Computed values

crystal; space group; system; functional; remark; result
MgMnV4O12; C2; -; r²SCAN+U; -; "n(Mn 3d) per atom summed over filled states 5.1; centre of gravity of the occupied Mn 3d states with respect to the top of the valence band -2.28 eV; n(V 3d) per atom summed over filled states 2.9; centre of gravity of the occupied V 3d states with respect to the top of the valence band -4.32 eV; n(O 2p) per atom summed over filled states 4.8; centre of gravity of the occupied O 2p states with respect to the top of the valence band -3.44 eV"
LaCrTiO6; P-31c; -; r²SCAN+U; -; calculated smallest valence-to-conduction band separation at the same k-point 0.49 eV
HfNi4Zn8; I4/mmm; -; r2SCAN; -; "ε2^inter(3 eV) 14; ε2^inter(5 eV) 6.8"
Sc2TeS; P63/mmc; -; MACE-MPA-0 (machine-learned potential); -; mean atomic volume 21.2 Å³ per atom
BiCuSCl2; Cmcm; holes; HSE06 + SOC; -; "absolute Seebeck coefficient S(T = 600 K) at doping level N = 1e+18 cm⁻³ 741 μV/K; absolute Seebeck coefficient S(T = 600 K) at doping level N = 1e+19 cm⁻³ 542 μV/K; absolute Seebeck coefficient S(T = 600 K) at doping level N = 1e+20 cm⁻³ 346 μV/K; absolute Seebeck coefficient S(T = 600 K) at doping level N = 1e+21 cm⁻³ 160 μV/K"
La2Ir4SnAs3; P-4m2; -; r2SCAN; -; maximum ρλ over the transport axes 17.5 ×10⁻¹⁶ Ω m²
CdSe; R3m; -; r²SCAN + SOC; The undoped crystal's own electrons and holes change the coefficient by 10 μV/K or more up to 10¹⁸ per cm³ at 900 K, and the second set's often at heavier doping and lower temperature too. Those values hang on the gap, and on giving electrons and holes the same relaxation time. r2SCAN usually makes a gap too narrow. HSE06 gives these bands a gap of 1.44 eV; "S_undoped(600 K) -673 μV/K; S_undoped(900 K) -450 μV/K"
Ta3Mn2; I4/mmm; j: 1.5, double counting: fixed, bands: r2scan, kelvin: 600; r²SCAN+DMFT at 600 K with J = 1.5 eV and a fixed double counting; -; resistivity change with the assumed scattering rate scaled by 0.1 79 %
Pd7GeAs2; I4/mmm; -; r2SCAN; -; "magnitude of CQ(As) 25.5 MHz; highest-frequency As NQR line 12.7 MHz"
SrGaN(100) surface; P4/nmm; 3.8 Å thick; HSEsol; doubtful: this k-mesh is coarse for a metal; CBM depth below vacuum 1.45 eV
TaMn2Ge; P4/mmm; Hf substituting for Ta, 1 in 8; PBEsol; -; "density of states within about 0.4 eV of the Fermi energy 0.814 states/eV per atom; total spin moment ms of the cell 8.579 Bohr magnetons; maximum spin magnetic moment on a single atom 0.649 Bohr magnetons"
Ag3Ga4; C2/m; -; r2SCAN; -; mean atomic volume 17.9 Å³ per atom
MnRhAu2; P4/mmm; -; r2SCAN; -; "unscreened Drude plasma frequency ħω_p 4.79 eV; lowest unscreened intraband plasma energy over electric-field directions 4.47 eV; lowest-energy plasmon 21.71 eV; Q_LSP (−ε′/ε″) at 633 nm 0.06; fraction of incident sunlight absorbed by an opaque specimen 38 %; luminous transmittance of a 10 nm thick film 17 %"
Ba2Ca2BiSbS; I4mm; (112) surface, ending in half a plane of S over Sb, from the bulk band edges; r²SCAN+rVV10; -; CBM depth below vacuum 3.35 eV
Ca2In2Bi3; C2/m; -; r²SCAN+rVV10; -; "free-carrier plasma frequency 3.04 eV; rms electron group velocity at EF 7.37 ×10⁵ m/s; figure of merit ρ0λ 42.2 ×10⁻¹⁶ Ω m²; ħω_p,min 0.82 eV; Drude plasma energy (maximum over directions) 3.97 eV; best-axis ρλ 28.5 ×10⁻¹⁶ Ω m²"
Sc3Pd2Zn7; R-3m; -; r2SCAN; -; "wavelength of the dip in R(λ) 480 nm; reflectivity at the dip 41 %"